{"formula": "Sr3RuN3", "sg": "P63/m", "xc": "r²SCAN", "log-log slope of magnetic moment versus volume": 0.37, "bulk modulus [GPa]": 64.3}
{"formula": "Hf2TaSe6", "case": "neutral Hf vacancy in a sheet, 27-atom cell", "xc": "DFT-LDA", "remark": "doubtful", "E_vac − E_F [eV]": 5.88}
{"formula": "L21 MnCo2Al", "case": "biaxially strained by +1.6% in the (001) plane", "xc": "HSE12s", "remark": "doubtful", "wavenumber of the lowest-lying optical phonon at the Brillouin zone centre (negative if imaginary) [cm-1]": 165.3}
{"formula": "K2TeSe2", "sg": "Cmc21", "xc": "r2SCAN+rVV10", "flatness of the equilibrium crystal habit": 1.04}
{"formula": "Na2CuAs", "sg": "Cmcm", "xc": "r2SCAN+SOC", "remark": "The undoped crystal's own electrons and holes change the coefficient by 10 μV/K or more up to 10¹⁹ per cm³ at 900 K, and the second set's often at heavier doping and lower temperature too. Those values hang on the gap, and on giving electrons and holes the same relaxation time. r2SCAN usually makes a gap too narrow. HSE06 gives these bands a gap of 1.27 eV", "undoped Seebeck coefficient α at 600 K (scattering rate ∝ DOS) [μV K⁻¹]": -636, "undoped Seebeck coefficient α at 900 K (scattering rate ∝ DOS) [μV K⁻¹]": -447}
{"formula": "Ti2Mo8AlNi", "sg": "P-1", "xc": "HISS", "calculated band gap [eV]": 0.00}
{"formula": "skutterudite cobalt triphosphide", "xc": "HSE06+SOC", "300 K conductivity-to-relaxation-time ratio (undoped) [×10¹⁸ per Ω m s]": 0.041, "600 K conductivity-to-relaxation-time ratio (undoped) [×10¹⁸ per Ω m s]": 0.61, "900 K conductivity-to-relaxation-time ratio (undoped) [×10¹⁸ per Ω m s]": 2.0}
{"formula": "Sr23SiO24", "sg": "Cm", "xc": "DD-RSH-CAM with spin-orbit coupling", "calculated band gap [eV]": 3.27}